* Co3Ru [P-6m2]: r²SCAN unscreened plasma energy of free electrons 5.26 eV, least unscreened plasma energy over polarisations 2.23 eV, lowest plasmon 10.41 eV, plasmonic quality −ε1/ε2 at 633 nm 0.43, sunlight absorbed by an opaque piece 28 %, daylight through a 10 nm film 10 %
* ordered V₂Ga₀.₅Al₀.₅ [P4/mmm]: r²SCAN unscreened plasma energy of free electrons 3.12 eV, least unscreened plasma energy over polarisations 1.14 eV, lowest plasmon 18.62 eV, sunlight absorbed by an opaque piece 45 %, daylight through a 10 nm film 17 %, width of hyperbolic range 0.09 eV
* trinickel phosphide [Cmcm]: r²SCAN unscreened plasma energy of free electrons 4.10 eV, least unscreened plasma energy over polarisations 3.25 eV, lowest plasmon 21.05 eV, plasmonic quality −ε1/ε2 at 633 nm 0.21, sunlight absorbed by an opaque piece 42 %, daylight through a 10 nm film 30 %
* Mg₄NiRh [I422]: r²SCAN unscreened plasma energy of free electrons 5.66 eV, least unscreened plasma energy over polarisations 4.50 eV, lowest plasmon 9.37 eV, plasmonic quality −ε1/ε2 at 633 nm 0.33, sunlight absorbed by an opaque piece 37 %, daylight through a 10 nm film 33 %
* Sr₂Au₅Si₃ [Ibam]: r²SCAN unscreened plasma energy of free electrons 3.38 eV, least unscreened plasma energy over polarisations 3.19 eV, lowest plasmon 12.62 eV, plasmonic quality −ε1/ε2 at 633 nm 0.50, sunlight absorbed by an opaque piece 35 %, daylight through a 10 nm film 30 %
* Sr₃Al₂Si₂ [Immm]: r²SCAN unscreened plasma energy of free electrons 2.33 eV, least unscreened plasma energy over polarisations 0.74 eV, lowest plasmon 0.72 eV, interband onset 0.69 eV, width of clear window above plasmon 0.00 eV, sunlight absorbed by an opaque piece 60 %
* Nb2GeSiSb2 [P-4m2]: r²SCAN unscreened plasma energy of free electrons 2.30 eV, least unscreened plasma energy over polarisations 2.20 eV, lowest plasmon 18.98 eV, sunlight absorbed by an opaque piece 52 %, daylight through a 10 nm film 19 %, width of hyperbolic range 0.00 eV
* MgNiSn [Pnma]: r²SCAN unscreened plasma energy of free electrons 4.55 eV, least unscreened plasma energy over polarisations 4.38 eV, lowest plasmon 14.14 eV, plasmonic quality −ε1/ε2 at 633 nm 0.23, sunlight absorbed by an opaque piece 41 %, daylight through a 10 nm film 40 %
* Al₃Si [Pm3̄m]: r²SCAN unscreened plasma energy of free electrons 12.24 eV, lowest plasmon 17.07 eV, plasmonic quality −ε1/ε2 at 633 nm 1.4, sunlight absorbed by an opaque piece 9 %, daylight through a 10 nm film 6 %, mean interband ε2 from 800 to 2500 nm 62
* Pd3AgB [Amm2]: r²SCAN unscreened plasma energy of free electrons 5.75 eV, least unscreened plasma energy over polarisations 5.46 eV, plasmonic quality −ε1/ε2 at 633 nm 0.38, sunlight absorbed by an opaque piece 39 %, daylight through a 10 nm film 33 %, width of hyperbolic range 0.00 eV
* Sc₆SbP₂Se₃ [C2/m]: r²SCAN unscreened plasma energy of free electrons 3.04 eV, least unscreened plasma energy over polarisations 2.36 eV, lowest plasmon 17.69 eV, sunlight absorbed by an opaque piece 59 %, daylight through a 10 nm film 49 %, width of hyperbolic range 0.00 eV
* LiEu₂Ge₃ [Pnnm]: r²SCAN unscreened plasma energy of free electrons 1.49 eV, least unscreened plasma energy over polarisations 0.39 eV, lowest plasmon 13.57 eV, sunlight absorbed by an opaque piece 58 %, daylight through a 10 nm film 33 %, width of hyperbolic range 0.00 eV
* Cr2MnCo [P4mm]: r²SCAN unscreened plasma energy of free electrons 2.04 eV, least unscreened plasma energy over polarisations 1.97 eV, lowest plasmon 9.45 eV, sunlight absorbed by an opaque piece 44 %, daylight through a 10 nm film 16 %, width of hyperbolic range 0.00 eV
* Ta₂MoRh [P4/mmm]: r²SCAN unscreened plasma energy of free electrons 5.10 eV, least unscreened plasma energy over polarisations 4.99 eV, lowest plasmon 15.62 eV, sunlight absorbed by an opaque piece 39 %, daylight through a 10 nm film 12 %, width of hyperbolic range 0.00 eV
* MgZn6Ga [Pmm2]: r²SCAN unscreened plasma energy of free electrons 7.70 eV, least unscreened plasma energy over polarisations 6.96 eV, lowest plasmon 12.32 eV, plasmonic quality −ε1/ε2 at 633 nm 0.91, sunlight absorbed by an opaque piece 19 %, daylight through a 10 nm film 10 %
* Ba₃In₂Sn₂ [Immm]: r²SCAN unscreened plasma energy of free electrons 2.00 eV, least unscreened plasma energy over polarisations 0.70 eV, lowest plasmon 9.92 eV, interband onset 0.36 eV, sunlight absorbed by an opaque piece 57 %, daylight through a 10 nm film 26 %
* La₂Ir₄SnAs₃ [P4̄m2]: r²SCAN unscreened plasma energy of free electrons 3.57 eV, least unscreened plasma energy over polarisations 3.50 eV, lowest plasmon 16.03 eV, sunlight absorbed by an opaque piece 50 %, daylight through a 10 nm film 30 %, width of hyperbolic range 0.00 eV
* Y₂RhIn₃ [Pmm2]: r²SCAN unscreened plasma energy of free electrons 3.96 eV, least unscreened plasma energy over polarisations 2.35 eV, lowest plasmon 12.25 eV, plasmonic quality −ε1/ε2 at 633 nm 0.08, sunlight absorbed by an opaque piece 42 %, daylight through a 10 nm film 28 %
* NpAm4O10 [I4/mmm]: r²SCAN unscreened plasma energy of free electrons 1.59 eV, least unscreened plasma energy over polarisations 0.88 eV, sunlight absorbed by an opaque piece 72 %, daylight through a 10 nm film 87 %, mean interband ε2 from 800 to 2500 nm 8.0
* TiV₄Mn₅ [P4/mmm]: r²SCAN unscreened plasma energy of free electrons 3.85 eV, least unscreened plasma energy over polarisations 3.60 eV, lowest plasmon 16.37 eV, sunlight absorbed by an opaque piece 44 %, daylight through a 10 nm film 25 %, width of hyperbolic range 0.00 eV
* SrMg₂Pt₃ [P6/mmm]: r²SCAN unscreened plasma energy of free electrons 5.39 eV, least unscreened plasma energy over polarisations 4.37 eV, lowest plasmon 2.26 eV, width of clear window above plasmon 0.00 eV, plasmonic quality −ε1/ε2 at 633 nm 0.59, sunlight absorbed by an opaque piece 34 %
* Ca₂Au₃In [Fmmm]: r²SCAN unscreened plasma energy of free electrons 5.04 eV, least unscreened plasma energy over polarisations 4.93 eV, lowest plasmon 11.01 eV, plasmonic quality −ε1/ε2 at 633 nm 1.0, sunlight absorbed by an opaque piece 32 %, daylight through a 10 nm film 44 %
* Ba₄O₃ [R3̄m]: r2SCAN+rVV10 unscreened plasma energy of free electrons 2.41 eV, least unscreened plasma energy over polarisations 1.63 eV, lowest plasmon 1.96 eV, width of clear window above plasmon 1.78 eV, sunlight absorbed by an opaque piece 64 %, daylight through a 10 nm film 84 %
* Cu2SbSe3 [C2/m]: r2SCAN+rVV10 unscreened plasma energy of free electrons 2.09 eV, least unscreened plasma energy over polarisations 1.47 eV, lowest plasmon 17.44 eV, sunlight absorbed by an opaque piece 63 %, daylight through a 10 nm film 39 %, width of hyperbolic range 0.05 eV